Computed values

Pt₇Cu (space group Fm3̄m); EAM (force field); unit cell volume (32 atoms): 463.3 Å³
Mg₂InN (space group Cmcm); LDA; unit cell volume: 262.1 Å³; number of formula units Z: 4
FeCu2Al4 (space group I4/mmm); r2SCAN; unit cell volume (Z = 2): 191.7 Å³; volume per atom: 13.69 Å³
InSnF₅ (space group Immm); r2SCAN+SOC; conventional cell volume (Z = 2): 287.3 Å³